| Crystal | Space group | Functional | Shear modulus [GPa] | Young's modulus [GPa] |
|---|---|---|---|---|
| Co4Ir3 | Immm | r²SCAN | 113 | 290 |